crystal	space group	case	theory	remark	result	experimental value
hexagonal intermetallic SrCuZn	P-6m2	-	r2SCAN	-	mean Bader basin volume V_Bader of Sr 20.6 Å3; mean Bader basin volume V_Bader of Cu 25.2 Å3; mean Bader basin volume V_Bader of Zn 25.2 Å3	-
hexagonal intermetallic BaLaAu4	P6/mmm	-	r2SCAN	-	DOS(EF) (with SOC) 0.65 per eV per atom	-
monoclinic Ge2MoO7	C2	(100) slab	r2SCAN	-	surface energy σ 0.4 J m⁻²	-
film of Sr(111) on ReB2(10−10)	-	-	r²SCAN+rVV10	-	W_sep 2.58 J m⁻²; metal–substrate work of adhesion Wa (not exceeding 2σ_metal) 0.86 J m⁻²; equilibrium contact angle 0 deg; interface distance d_int 2.38 Å	-
monoclinic intermetallic MnPd6Pt2	C2/m	-	r2SCAN	-	size of the spin moment per manganese atom with spin-orbit interaction included 4.09 Bohr magnetons	-
hafnium zirconate	Pc	gallium at the hafnium position (GaHf), ordered arrangement of the alloy atoms	PBE0	some electrons of Ga_Hf(-3) may be the host's own; the host may rearrange around Ga_Hf(-3)	metastable transition level ε(3-/2-) measured from the VBM 5.55 eV	-
tetragonal aluminium monoxycarbide	I-42d	-	r2SCAN	-	E_above_hull 102 meV per atom; cohesive energy Ec 5.82 eV atom⁻¹; mass per unit volume 3.05 g/cm3	Al2CO (wurtzite type, P63mc): density = 3.09 g/cm³ (X-ray density, x-ray diffraction)
P2TeSe6	R3	-	r²SCAN+rVV10	-	maximum phonon frequency 470 cm-1; average phonon frequency 176 cm-1; Debye temperature from the first moment of the phonon density of states 338 K; largest gap in the phonon spectrum 122 cm-1; E_ZPE 32.8 meV per atom; specific heat cv at 298 K 0.310 J g⁻¹ K⁻¹	-
rhombohedral NaScIn2Cl6 (sodium scandium indium chloride)	R3	-	HSE06	without LO-TO splitting	maximum zone-center phonon frequency (no LO-TO splitting) 285 cm-1	-
monoclinic Eu2YTaO6 (europium yttrium tantalum oxide)	P21/c	-	r2SCAN	-	effective mass of electrons 1.20 mₑ	-
cubic intermetallic TiPd7	Fm-3m	biaxial ε∥ = +3%, (001) plane	HSE06	-	average DOS within approximately ±0.2 eV of the Fermi level 0.597 states/eV per atom; E_strain 14.61 meV per atom; mean in-plane stress σ∥ (positive = tensile) 4.808 GPa	-
amorphous silicon aluminum oxynitride (Si0.73Al0.27O0.541N0.883)	-	-	r²SCAN+rVV10	a learned potential made the glass	electronic dielectric constant 3.47; static dielectric constant 7.93	-
2H-tungsten(IV) selenide	P63/mmc	pair made of chlorine at the selenium position and nitrogen at the selenium position (ClSe–NSe)	r2SCAN	-	binding energy Eb (positive if bound) for Cl_Se (q = +1) + N_Se (q = -1) → (Cl_Se-N_Se) (q = 0) 0.73 eV	-
triclinic Li7AlNb2O10 (lithium aluminum niobium oxide)	P1	(1-10) slab	r2SCAN	-	surface energy σ 0.8 J m⁻²	-
Pt2BiTe	P-6m2	-	r2SCAN	-	5d-projected local density of states at the Fermi level per eV per platinum atom 0.49; 6s-projected local density of states at the Fermi level per eV per bismuth atom 0.092; 6p-projected local density of states at the Fermi level per eV per bismuth atom 0.29; 5s-projected local density of states at the Fermi level per eV per tellurium atom 0.027; 5p-projected local density of states at the Fermi level per eV per tellurium atom 0.73	-
In4SbAs3	P-43m	dilute Mn solute	r²SCAN+rVV10	it replaces In; with a chemical potential of -0.4 eV for the replaced atom	solution energy E_sol (elemental solute reference) 0.27 eV	-
ZrNiAuAl	P-6m2	-	r2SCAN	-	theoretical E_gap 0.0 eV	-
tetragonal Ti4MoN4 (titanium molybdenum nitride)	I4/m	-	r2SCAN	metallic, and in good metals electrons carry most of the heat	PBEsol Wiedemann-Franz electronic thermal conductivity κel at room temperature 28 W m⁻¹ K⁻¹; Pugh's ductility index (B/G) 1.55; vl 9.14 km s⁻¹; shear-wave speed cs 5.38 km s⁻¹; vm 5.97 km s⁻¹; θD 814 K; minimum lattice thermal conductivity 2.3 W m⁻¹ K⁻¹	-
tetragonal Na6CeO5 (sodium cerium oxide)	I4mm	evaluated at temperature T = 300 K	r2SCAN	-	cubic-to-harmonic force ratio in percent at classical thermal displacements 19; four-phonon scattering as a percentage of all scattering of heat-carrying phonons 12; percentage contribution of tunneling to thermal conductivity 24	-
C5H8LiNO4	P1	-	r²SCAN+rVV10	-	electron mass 29° off the [11−1] direction 3.9 mₑ; electron mass 18° off the [1−10] direction 6.1 mₑ; electron effective mass at 22° from c* 22 mₑ	-
Sc2Se	Pnma	-	r2SCAN	-	electric field gradient Vzz at Se -5.08 ×10²¹ V/m²; Se-site field-gradient asymmetry parameter 0.48	-
monoclinic CsScV2O7 (cesium scandium vanadium oxide)	C2	-	HSE06	-	theoretical smallest valence-to-conduction band separation at the same k-point 5.05 eV; theoretical SOC-corrected band gap 5.05 eV	-
orthorhombic intermetallic V6CrAl	Amm2	-	r2SCAN	-	volume per atom 13 Å3/atom	-
Mn2Si(P2O7)2	C2/c	(100) surface, ending in Mn over O, from the bulk band edges	HSE06	-	surface ionization potential (IP) 6.6 eV	-
tetragonal intermetallic MgZr5In4	P4/mmm	-	r2SCAN	-	formation energy -0.3 eV atom⁻¹	-
tetragonal intermetallic MoWFe2Pt4	P4/mmm	(1,1) superlattice	PBEsol+DMFT	-	maximum dynamically screened moment of a d shell in the paramagnetic state 2.592 Bohr magnetons; instantaneous d-shell moment (maximum over sites) 2.801 Bohr magnetons	-
Na9Ta2VTe12	P3m1	-	PBEsol	-	formation energy -0.5 eV atom⁻¹	-
tetragonal Hf3ZrO8 (hafnium zirconium oxide)	I-42m	-	r2SCAN	-	conduction band edge slope dE_c/dT at room temperature with fixed lattice parameters -0.12 meV/K; zero-point renormalization of the conduction band minimum at fixed lattice parameters -194 meV; conduction band edge shift at room temperature (fixed lattice) -205 meV	-
Fm-3m NiSi2(110) on Pbcn W2C(010)	-	-	r²SCAN+rVV10	-	W_sep 3.70 J m⁻²; shortest interatomic distance across the interface 2.02 Å; Φ(NiSi2) − Φ(W2C) -0.11 eV	-
orthorhombic intermetallic Zr2Mn3Fe	Ama2	-	r2SCAN	-	fractional change in magnetic moment per fractional change in volume 1.44; bulk modulus under hydrostatic loading 85.1 GPa	-
trigonal intermetallic Sc2Mg3Ag4	P-3m1	-	r2SCAN	-	modulus of elasticity in shear 25.2 GPa; elastic modulus (E) 67.7 GPa; negative ratio of transverse to axial strain 0.34; mass per unit volume 5.67 g/cm3; bulk modulus under hydrostatic loading 72.4 GPa; universal anisotropic index 4.8	-
orthorhombic intermetallic La2Ir9Al16	Immm	-	r2SCAN	-	unscreened Drude plasma frequency ħω_p 3.70 eV; unscreened plasma energy (minimum over polarisation directions) 1.77 eV; lowest plasmon energy ħω_pl 16.71 eV; solar energy absorption of an opaque layer 46 %; visible light transmittance of a 10 nm film 31 %; hyperbolic window width 0.00 eV	-